{"formula": "Ba2ZrNbO6", "sg": "Fm-3m, no. 225", "xc": "r2SCAN meta-GGA", "unit cell volume (Z = 4) [Å³]": 572.4, "volume per atom [Å³]": 14.31}
{"formula": "K4Zn4As2BiSb", "sg": "I4mm, no. 107", "xc": "r²SCAN+SOC", "cell volume V [Å³]": 647.1, "number of atoms in the cell": 24, "volume per atom [Å³]": 26.96}
{"formula": "Ni6Ge2Si", "sg": "P-6, no. 174", "xc": "HSE06 hybrid DFT", "remark": "doubtful: it relaxed to a cell whose proportions differ from the given one's by over 8%", "unit cell volume [Å³]": 103.2, "number of formula units Z": 1}
{"formula": "SrCd", "sg": "Pm-3m", "xc": "r²SCAN+D3(BJ)", "volume of the unit cell [Å³]": 64.16, "number of atoms in the cell": 2}
{"formula": "Ca2Au2AsP", "sg": "P3m1, no. 156", "xc": "PET-MAD-S 1.6 (machine-learned potential)", "unit-cell volume [Å³]": 130.0, "number of formula units Z": 1, "volume per atom [Å³]": 21.66}
{"formula": "alpha-PbO2-type germanium(IV) oxide", "xc": "SevenNet-0 (machine-learned potential)", "unit-cell volume [Å³]": 114.2, "number of atoms in the cell": 12, "volume per atom [Å³]": 9.513}
{"formula": "Cs2InCl5", "sg": "P4/mmm, no. 123", "xc": "SevenNet-l3i5 (machine-learned potential)", "cell volume V [Å³]": 307.4, "number of formula units Z": 1}
{"formula": "KNaZn2P2", "sg": "P4mm", "xc": "r²SCAN+D3(BJ)", "unit cell volume [Å³]": 121.8, "number of formula units Z": 1}